{"formula": "monoclinic C13H24OS2", "sg": "P21", "xc": "r2SCAN + spin-orbit coupling", "VB spin splitting [meV]": 0.00, "energy separation of the spin-split conduction bands [meV]": 2}
{"formula": "rhombohedral Ce2Co15Ga2", "sg": "R-3m", "xc": "DFT-r2SCAN", "magnetic moment on the cerium atom [Bohr magnetons]": -0.84, "magnetic moment on the gallium atom [Bohr magnetons]": -0.04}